Computed values

When CsPbScF6 (P312) is calculated with DFT-r2SCAN, the mean Bader atomic volume of cesium is 38.7 Å^3, the mean Bader atomic volume of lead is 23.6 Å^3, the mean Bader atomic volume of scandium is 8.2 Å^3 and the mean Bader atomic volume of fluorine is 18.0 Å^3.
We ran r²SCAN+U on SrMnGeO5 (Pbam) and found that its crystal density is 5.29 g/cm3 and its E_compound − E_competing phases is 17 meV per atom.
When Ca incorporated on the Na sublattice in Na2PdO2 (Immm) is calculated with DFT-HSE06 (remark: further charges may be stable), the (+1/0) level relative to the valence band maximum is 2.18 eV and the (+1/0) level's depth below the conduction band minimum is 0.93 eV.
When α-caesium chloride is calculated with PBE0, the calculated energy band gap is 7.15 eV. When it is measured, the band gap is 8.2 eV.
When Mg4NiGa (C2/c) is calculated with DFT-r2SCAN, the volume-normalised absorption cross-section of a small spherical particle in water over 400–700 nm is 12 μm²/μm³ and the volume-normalised absorption cross-section of a small spherical particle in water over 700–1350 nm is 3.1 μm²/μm³.
When Fm-3m Ba2MgWO6(110) on F-43m InSb(110) is calculated with r²SCAN+rVV10, the work of separation is 0.58 J/m², the closest atomic contact across the interface is 2.05 Å and the interfacial dipole is -0.82 eV.
We ran r²SCAN+rVV10 on BaSrBi4 (Pm) and found that its volume-normalised absorption cross-section of a small spherical particle in water over 400–700 nm is 14 μm²/μm³ and its volume-normalised absorption cross-section of a small spherical particle in water over 700–1350 nm is 3.8 μm²/μm³.
We ran DFT-r2SCAN on Mg3Sr3As4P2 (P-62m) (remark: doubtful: the cells may differ in a second way, such as a distortion that only some of them made, so their differences needn't come from the stated change) and found that its enthalpy of formation is -0.90 eV/atom.
We ran DFT-r2SCAN on La6Mg5Ga (Cmmm) and found that its enthalpy of formation is -0.21 eV/atom.
We ran r²SCAN+rVV10 on the (010) facet of InGaTe3 (Cc) and found that its surface electron affinity Eea calculated with a semilocal XC functional is 4.07 eV and its surface semilocal IP is 5.03 eV.
When ZnIn2SeS3 (P2/m) is calculated with DFT-HSE06, the calculated energy band gap is 2.14 eV.
We ran DFT-r2SCAN on Sc2AlN (P63/mmc) and found that its λ at the reflectance dip is 600 nm and its dip reflectivity R_dip is 41 %.